Calculated properties

## rock-salt SrO (Fm-3m), C on O's site
hybrid DFT (HSE06) results
remark: further charges may be stable
transition level above valence band (+4/0): 2.08 eV
transition level below conduction band (+4/0): 2.72 eV
transition level above valence band (0/-1): 3.37 eV
transition level below conduction band (0/-1): 1.42 eV
transition level above valence band (-1/-2): 4.33 eV
transition level below conduction band (-1/-2): 0.47 eV

## tetragonal Au2O4Sr (I41/a, No. 88), native oxygen interstitial (O_i)
DD-RSH-CAM results
remark: further charges may be stable
transition level above valence band (0/-1): 4.18 eV
transition level below conduction band (0/-1): 0.04 eV

## B1 cadmium(II) sulfide, phosphorus on the sulfur site (PS)
r²SCAN with HSE06 band edges results
transition level above valence band (0/-1): 0.88 eV
transition level below conduction band (0/-1): 0.36 eV
experimental value: CdS (P63mc): defect level above the valence band 120 meV (for P, acceptor, shallower of two listed levels), defect level above the valence band 120 meV (for P, acceptor, shallower of two levels)

## CuInHfS4 (Imma), S vacancy, site 8i at 0.25 0.25 0.01
hybrid DFT (HSE06) results
remark: further charges may be stable
transition level above valence band (+2/0): 1.15 eV
transition level below conduction band (+2/0): 0.14 eV

## rhombohedral F6IrY (R-3, No. 148), oxygen on the fluorine site (OF)
r²SCAN with HSE06 band edges results
remark: further charges may be stable
transition level above valence band (0/-1): 2.28 eV
transition level below conduction band (0/-1): 2.22 eV

## α-quartz SiO2 (P3221), As on Si's site next to C on Si's site
hybrid DFT (HSE06) results
remark: the host may rearrange around As_Si–C_Si(-1)
transition level above valence band (+1/-1): 3.86 eV
transition level below conduction band (+1/-1): 3.93 eV

## monoclinic CuInSSe (Cc, No. 9), magnesium on the indium site (MgIn)
r²SCAN with HSE06 band edges results
transition level above valence band (0/-1): 0.05 eV
transition level below conduction band (0/-1): 0.95 eV

## tetragonal BiIn2Se4 (P4/nnc, No. 126), interstitial hydrogen atom (H_i)
DD-RSH-CAM results
transition level above valence band (+1/0): 1.62 eV
transition level below conduction band (+1/0): 0.89 eV
transition level above valence band (0/-1): 1.88 eV
transition level below conduction band (0/-1): 0.64 eV

## melt-quenched amorphous Ga2O3, chlorine on the oxygen site (ClO), site average
DFT (r2SCAN) results
remark: the same calculation in HSE06 failed its lab check; a learned potential made the glass
transition level above valence band (+1/-1): 2.99 eV

## sapphire (aluminium oxide), germanium–vacancy complex (GeAl–VO)
PBE0 results
remark: Ge_Al–v_O(-3) can rearrange into a lower defect; Ge_Al–v_O can rearrange into a lower defect
transition level above valence band (-2/-3): 7.41 eV

## tetragonal CsHgLiTe2 (I-4m2, No. 119), silver on the mercury site (AgHg)
r²SCAN+rVV10 with HSE06 band edges results
remark: further charges may be stable
transition level above valence band (0/-1): 0.26 eV
transition level below conduction band (0/-1): 1.24 eV

## indium(III) phosphide, tin–vacancy complex (SnIn–VP)
hybrid DFT (HSE06) results
transition level above valence band (+2/0): 0.80 eV
transition level below conduction band (+2/0): 0.55 eV

## Mg2ZnSe2S (Cmc21), Li on Mg's site
r²SCAN with HSE06 band edges results
remark: further charges may be stable
transition level above valence band (0/-1): 0.94 eV
transition level below conduction band (0/-1): 2.59 eV

## tetragonal BaDy2O5Pd (P4/mbm, No. 127), potassium on the barium site (KBa)
r²SCAN with HSE06 band edges results
remark: further charges may be stable; 4f levels left out
transition level above valence band (0/-1): 0.63 eV
transition level below conduction band (0/-1): 3.26 eV

## 1T-zirconium(IV) sulfide (P-3m1, No. 164), neodymium on the zirconium site (NdZr)
r²SCAN+rVV10 with HSE06 band edges results
remark: 4f levels left out
transition level above valence band (+3/-1): 0.26 eV
transition level below conduction band (+3/-1): 1.42 eV

## tetragonal calcium acetylide (I4/mmm, No. 139), silicon on the carbon site (SiC)
r²SCAN with HSE06 band edges results
remark: further charges may be stable
transition level above valence band (+4/+2): 1.82 eV
transition level below conduction band (+4/+2): 0.79 eV

## orthorhombic praseodymium orthoborate, beryllium on the boron site (BeB)
hybrid DFT (HSE06) results
remark: further charges may be stable; 4f levels left out
transition level above valence band (+1/-1): 0.87 eV
transition level below conduction band (+1/-1): 5.47 eV

## Ta9VO25 (I-4), N on O's site, site 8g at 0.06 0.43 0.49
hybrid DFT (HSE06) results
remark: further charges may be stable
transition level above valence band (+3/-1): 1.99 eV
transition level below conduction band (+3/-1): 2.05 eV

## orthorhombic CH10AlFN2O6P2 (Cmcm, No. 63), chlorine on the oxygen site (ClO), on the 8g position, fractional coordinates 0.17, 0.61, 0.25
r²SCAN+rVV10 with HSE06 band edges results
transition level above valence band (+1/-1): 4.39 eV
transition level below conduction band (+1/-1): 2.95 eV

## orthorhombic strontium dihydroxide (Pnma, No. 62), oxygen-site vacancy (VO), crystallographic site 4c, frac. coords. [0.37, 0.25, 0.87]
r²SCAN with HSE06 band edges results
remark: further charges may be stable
transition level above valence band (+2/0): 3.08 eV
transition level below conduction band (+2/0): 2.84 eV

## trigonal As4Cu2Mg2Sr3 (P-3m1, No. 164), lithium on the strontium site (LiSr), crystallographic site 2c, frac. coords. [0, 0, 0.27]
r²SCAN with HSE06 band edges results
transition level above valence band (0/-1): 0.02 eV
transition level below conduction band (0/-1): 0.98 eV

## rhombohedral indium(II) sulfide (R3m, No. 160), sulfur-site vacancy (VS), position 3a, x/a = 0, y/b = 0, z/c = 0.5
r²SCAN+rVV10 with HSE06 band edges results
transition level above valence band (0/-1): 1.48 eV
transition level below conduction band (0/-1): 0.18 eV

## rhombohedral F6PtZn (R-3, No. 148), fluorine-site vacancy (VF)
hybrid DFT (HSE06) results
transition level above valence band (+1/0): 1.07 eV
transition level below conduction band (+1/0): 3.29 eV
transition level above valence band (0/-1): 3.45 eV
transition level below conduction band (0/-1): 0.91 eV

## monoclinic ordered AgGaTe0.5Se1.5 (C2, No. 5), silicon on the gallium site (SiGa)
hybrid DFT (HSE06) results
transition level above valence band (+1/0): 1.35 eV
transition level below conduction band (+1/0): 0.01 eV